Simulation summary

Pt<sub>5</sub>Sc in C2/m, #12 by DFT (r2SCAN) => CIELAB lightness L* 81, CIE 1976 a* coordinate 0.00, b* (CIELAB color) 0.00, CIELAB chroma C* 1
Cu<sub>2</sub>La<sub>4</sub>N in I4/mmm, #139 by DFT (r2SCAN) => CIELAB lightness L* 78, CIE 1976 a* coordinate -4, b* (CIELAB color) 6, CIELAB chroma C* 7
Sn<sub>2</sub>Ge<sub>4</sub>Te<sub>7</sub> in R-3m, #166 by r²SCAN+rVV10 => CIELAB lightness L* 85, CIE 1976 a* coordinate -2, b* (CIELAB color) 2, CIELAB chroma C* 3
AuCu<sub>2</sub>Y<sub>3</sub> in P4/mmm, #123 by DFT (r2SCAN) => CIELAB lightness L* 69, CIE 1976 a* coordinate 9, b* (CIELAB color) 12, CIELAB chroma C* 15
Ti4Ni2As3 in Amm2 by DFT (r2SCAN) => CIELAB lightness L* 75, CIE 1976 a* coordinate 1, b* (CIELAB color) 1, CIELAB chroma C* 2
CeK<sub>2</sub>CsBr<sub>8</sub> in P2/m, #10 by r²SCAN+rVV10 => CIELAB lightness L* 43, CIE 1976 a* coordinate 8, b* (CIELAB color) 17, CIELAB chroma C* 19
Au<sub>3</sub>AgCu<sub>2</sub> in P4/mmm, #123 by DFT (r2SCAN) => CIELAB lightness L* 84, CIE 1976 a* coordinate 6, b* (CIELAB color) 12, CIELAB chroma C* 13
VMn2Ru in F-43m by DFT (r2SCAN) => CIELAB lightness L* 80, CIE 1976 a* coordinate -1, b* (CIELAB color) 1, CIELAB chroma C* 1
CuNbTi<sub>2</sub> in P4/mmm, #123 by DFT (r2SCAN) => CIELAB lightness L* 81, CIE 1976 a* coordinate 0.00, b* (CIELAB color) 4, CIELAB chroma C* 4
AlCu<sub>3</sub>Ca<sub>4</sub> in Pmm2, #25 by DFT (r2SCAN) => CIELAB lightness L* 85, CIE 1976 a* coordinate -3, b* (CIELAB color) 8, CIELAB chroma C* 8
GaZnZr in P-6m2, #187 by DFT (r2SCAN) => CIELAB lightness L* 75, CIE 1976 a* coordinate 1, b* (CIELAB color) 5, CIELAB chroma C* 5
Al<sub>2</sub>Mg in P6<sub>3</sub>/mmc, #194 by DFT (r2SCAN) => CIELAB lightness L* 94, CIE 1976 a* coordinate 0.00, b* (CIELAB color) 0.00, CIELAB chroma C* 0.00
Cd<sub>16</sub>Au<sub>7</sub>Na<sub>6</sub> in Fm-3m, #225 by DFT (r2SCAN) => CIELAB lightness L* 89, CIE 1976 a* coordinate 0.00, b* (CIELAB color) -2, CIELAB chroma C* 2
DyNiGa2 in Cmcm, No. 63 by DFT (r2SCAN) => CIELAB lightness L* 78, CIE 1976 a* coordinate 5, b* (CIELAB color) 7, CIELAB chroma C* 8
AlZn<sub>5</sub>Ca<sub>2</sub> in Cmcm, #63 by DFT (r2SCAN) => CIELAB lightness L* 85, CIE 1976 a* coordinate -1, b* (CIELAB color) 8, CIELAB chroma C* 9
Ga<sub>5</sub>Zn<sub>3</sub>Sr<sub>2</sub> in Ibam, #72 by DFT (r2SCAN) => CIELAB lightness L* 80, CIE 1976 a* coordinate 1, b* (CIELAB color) 1, CIELAB chroma C* 1
Zn<sub>2</sub>AuHf<sub>2</sub> in P4/mbm, #127 by DFT (r2SCAN) => CIELAB lightness L* 76, CIE 1976 a* coordinate -3, b* (CIELAB color) 2, CIELAB chroma C* 3
ZnRhSm in Pnma, #62 by DFT (r2SCAN) => CIELAB lightness L* 79, CIE 1976 a* coordinate -1, b* (CIELAB color) 0.00, CIELAB chroma C* 1
AuAgPt<sub>2</sub> in R-3m, #166 by DFT (r2SCAN) => CIELAB lightness L* 83, CIE 1976 a* coordinate 0.00, b* (CIELAB color) 4, CIELAB chroma C* 4
CuSbSe in P2<sub>1</sub>3, #198 by DFT (r2SCAN) => CIELAB lightness L* 76, CIE 1976 a* coordinate 3, b* (CIELAB color) -6, CIELAB chroma C* 7
Bi<sub>2</sub>Pd<sub>3</sub>Se<sub>2</sub> in I2<sub>1</sub>3, #199 by DFT (r2SCAN) => CIELAB lightness L* 76, CIE 1976 a* coordinate 2, b* (CIELAB color) -2, CIELAB chroma C* 3
WMo in P4/nmm by DFT (r2SCAN) => CIELAB lightness L* 80, CIE 1976 a* coordinate 1, b* (CIELAB color) 2, CIELAB chroma C* 2
La4YGa5 in P4/mmm by DFT (r2SCAN) => CIELAB lightness L* 83, CIE 1976 a* coordinate -1, b* (CIELAB color) 0.00, CIELAB chroma C* 1
Mo<sub>2</sub>W<sub>5</sub>Ta in Pbam, #55 by DFT (r2SCAN) => CIELAB lightness L* 78, CIE 1976 a* coordinate 3, b* (CIELAB color) 0.00, CIELAB chroma C* 3